formula; symmetry; method; remark; result
SiO2; I-42d; r2SCAN+rVV10; -; "volume of the conventional unit cell (12 atoms) 172.8 Å³; volume per atom 14.40 Å³"
Cd5SSe2Te2; Imm2; PET-MAD-S 1.6 (machine-learned potential); -; "volume of the conventional unit cell 490.0 Å³; number of atoms in the cell 20"
Hg8SeTe7; Fmm2; Stillinger-Weber (force field); -; "volume of the conventional unit cell 2110 Å³; number of atoms in the cell 64"
Au2BaGa2Hf; P-6m2; DFT-r2SCAN; -; volume of the conventional unit cell (Z = 1) 136.9 Å³
rock-salt ZrSe; Fm-3m; MACE-MPA-0 (machine-learned potential); -; "volume of the conventional unit cell 164.7 Å³; number of formula units Z 4"
La2Ag2ZnHgGa4; C222; GAM; -; "volume of the conventional unit cell 445.9 Å³; number of formula units Z 2; volume per atom 22.29 Å³"
N2ScY; P4/mmm; DFT-PBE; -; "volume of the conventional unit cell 52.95 Å³; number of formula units Z 1; volume per atom 13.24 Å³"
Ag2CaCl6Sn; R3; DFT-PBEsol; -; volume of the conventional unit cell (hexagonal axes, 30 atoms) 765.0 Å³
Br3La3N; I4_132; r2SCAN+rVV10; -; "volume of the conventional unit cell 1478 Å³; number of formula units Z 8; volume per atom 26.39 Å³"
ScZrTe4; P2/m; DFT-PBE; -; "volume of the conventional unit cell (6 atoms) 188.6 Å³; volume per atom 31.44 Å³"
Bi7PdSb24S48; P1; r2SCAN+rVV10; -; "volume of the conventional unit cell 1993 Å³; number of atoms in the cell 80"
KO5TaTi; Pnma; r2SCANh; -; volume of the conventional unit cell (Z = 4) 447.7 Å³
Al4Cu; I4/mmm; PET-MAD-S 1.6 (machine-learned potential); -; "volume of the conventional unit cell (10 atoms) 147.7 Å³; volume per atom 14.77 Å³"
CaCuLaPt; Amm2; r2SCAN+rVV10; -; volume of the conventional unit cell (8 atoms) 191.0 Å³
CGeSn2; R3m; DFT-PBEsol; -; "volume of the conventional unit cell (hexagonal axes) 261.8 Å³; number of formula units Z 3"
L12 AuPd3; Pm-3m; revPBE; -; "volume of the conventional unit cell (4 atoms) 65.42 Å³; volume per atom 16.36 Å³"
B3CoFe3; Pnma; DFT-r2SCAN; -; volume of the conventional unit cell (Z = 4) 236.0 Å³
KNaO3Ti; C2/c; r2SCAN+rVV10; -; "volume of the conventional unit cell 336.2 Å³; number of atoms in the cell 24"
NPSr2Tl2; Pmmm; DFT-r2SCAN; -; "volume of the conventional unit cell 168.5 Å³; number of atoms in the cell 6"
Cu3NbPdS4; I222; r2SCAN+rVV10; -; "volume of the conventional unit cell 319.3 Å³; number of formula units Z 2"
In2O3; C2/m; MACE-MPA-0 (machine-learned potential); -; "volume of the conventional unit cell 274.6 Å³; number of formula units Z 4; volume per atom 13.73 Å³"
Br4ClI3In4Tl4; I4mm; DFT (LDA); -; "volume of the conventional unit cell 966.9 Å³; number of atoms in the cell 32"
BeCo2Fe; Fm-3m; DFT-PBEsol; -; "volume of the conventional unit cell 156.0 Å³; number of atoms in the cell 16"
CoMn2Pd9; P4/mmm; SevenNet-0 (machine-learned potential); -; "volume of the conventional unit cell 180.4 Å³; number of formula units Z 1; volume per atom 15.03 Å³"
BiICl2; C2/m; r2SCAN+rVV10; -; volume of the conventional unit cell (16 atoms) 563.5 Å³
FeLiNi2O4; Cmmm; r2SCAN+U; -; "volume of the conventional unit cell 145.9 Å³; number of formula units Z 2"
Na2HfO3; C2/c; DFT-r2SCAN; -; "volume of the conventional unit cell 587.0 Å³; number of formula units Z 8"
copper metasilicate (CuSiO3); Pmma; r2SCAN+D3(BJ); not the ground state; volume of the conventional unit cell (Z = 2) 112.1 Å³
PdRb2Te2; Immm; r2SCAN+rVV10; -; "volume of the conventional unit cell (Z = 2) 345.6 Å³; volume per atom 34.56 Å³"
sodium aluminate (NaAlO2); P4_12_12; DFT-PBEsol; -; "volume of the conventional unit cell (16 atoms) 201.0 Å³; volume per atom 12.56 Å³"
CaCdMg3O5; Imm2; DFT-PBEsol; -; "volume of the conventional unit cell 222.3 Å³; number of formula units Z 2; volume per atom 11.11 Å³"
AlIn4P5; R3m; DFT-PBE; -; "volume of the conventional unit cell (hexagonal axes) 758.4 Å³; number of formula units Z 3"